Computed values

PET-MAD-S 1.6 (machine-learned potential) run on Cs₅F₄H [C2/m, #12] finished: unit cell volume (Z = 2) = 557.7 Å³
RPBE run on Ta2NbVO10 [Pm] finished: unit cell volume (14 atoms) = 196.7 Å³
MACE-MPA-0 (machine-learned potential) run on Ge₂O₁₂SiSn₃ [P2, #3] finished: unit cell volume = 294.3 Å³, number of formula units Z = 1, volume per atom = 16.35 Å³
r²SCAN run on Mg₂Na₂SnTe₄ [C2/m, #12] finished: unit cell volume (18 atoms) = 583.3 Å³
r²SCAN run on HgO₇S₂ [P-1, #2] finished: unit cell volume = 304.6 Å³, number of formula units Z = 2, volume per atom = 15.23 Å³
r²SCAN+U run on CoF₇Fr₃ [Pbam, #55] finished: unit cell volume (22 atoms) = 454.5 Å³
GGA-PBE run on AsCa₂K₂P [P4mm, #99] finished: unit cell volume = 197.3 Å³, number of formula units Z = 1
r²SCAN run on Ag₅Ti [P4/mmm, #123] finished: unit cell volume (6 atoms) = 103.8 Å³, volume per atom = 17.31 Å³
HSE03+SOC run on LaCu2Ag3 [P6/mmm] finished: unit cell volume (6 atoms) = 117.5 Å³, volume per atom = 19.58 Å³
SevenNet-0 (machine-learned potential) run on B20 cobalt monogermanide finished: unit cell volume = 100.6 Å³, number of atoms in the cell = 8, volume per atom = 12.58 Å³
GGA-PBE run on Al₃Ge₂Ni₅ [P4/mmm, #123] finished: unit cell volume = 124.8 Å³, number of formula units Z = 1, volume per atom = 12.48 Å³
r²SCAN+SOC run on Al₃P₃S₃Tl₂ [Pm, #6] finished: unit cell volume = 260.3 Å³, number of formula units Z = 1
PET-OMat-S (machine-learned potential) run on HfMnCuRh [F-43m] finished: unit cell volume (Z = 4) = 249.3 Å³
GGA-PBEsol run on Ge₃SiTi₂ [C222, #21] finished: unit cell volume = 361.5 Å³, number of formula units Z = 4
GGA-PBEsol run on CoCuAl2 [Fm-3m] finished: unit cell volume (16 atoms) = 192.5 Å³
r²SCAN+D3(BJ) run on arsenic(III) fluoride [Pna2₁, #33] (remark: doubtful) finished: unit cell volume (Z = 4) = 247.7 Å³
r²SCAN run on Ba₃CaO₄ [Amm2, #38] finished: unit cell volume (16 atoms) = 321.1 Å³, volume per atom = 20.07 Å³
GGA-PBE run on CoFe₂Ni [P4/mmm, #123] finished: unit cell volume = 45.24 Å³, number of formula units Z = 1
OFR2 run on B₂PSb [R3m, #160] finished: unit cell volume (hexagonal axes, 12 atoms) = 178.3 Å³, volume per atom = 14.86 Å³
rVV10 run on C₆H₆IN [P2₁/m, #11] finished: unit cell volume = 324.3 Å³, number of atoms in the cell = 28
MACE-MPA-0 (machine-learned potential) run on Al₃CdGaO₈Zn [R3m, #160] finished: unit cell volume (hexagonal axes) = 443.1 Å³, number of atoms in the cell = 42
GGA-PBEsol run on mercuric selenide [P4₂/mnm, #136] finished: unit cell volume (8 atoms) = 243.3 Å³, volume per atom = 30.42 Å³
DFT-LDA run on B2 AlPt finished: unit cell volume = 28.01 Å³, number of atoms in the cell = 2
r²SCAN run on wurtzite cadmium(II) telluride finished: unit cell volume = 141.1 Å³, number of atoms in the cell = 4, volume per atom = 35.28 Å³
r²SCAN+rVV10 run on BeMgTe₂ [Pna2₁, #33] finished: unit cell volume (Z = 4) = 440.8 Å³
r²SCAN run on CaPtSiGe2 [I4mm] finished: unit cell volume = 190.0 Å³, number of formula units Z = 2, volume per atom = 19.00 Å³
r²SCAN run on Nb2VMn3 [R-3m] finished: unit cell volume (hexagonal axes) = 256.3 Å³, number of atoms in the cell = 18
GGA-PBE run on MoRu₆Si₆ [P6/mmm, #191] finished: unit cell volume = 185.7 Å³, number of formula units Z = 1
PBE+D3(BJ) run on Ca₅Ge₃H [I4/mcm, #140] finished: unit cell volume = 852.4 Å³, number of atoms in the cell = 36
r²SCAN run on In₃Sr [P6₃/mmc, #194] finished: unit cell volume (8 atoms) = 231.4 Å³, volume per atom = 28.93 Å³
optB88-vdW run on PRuSr [P4/nmm, #129] finished: unit cell volume = 145.5 Å³, number of atoms in the cell = 6, volume per atom = 24.26 Å³
r²SCAN run on beta-mercuric sulfide [F-43m, #216] finished: unit cell volume = 209.3 Å³, number of atoms in the cell = 8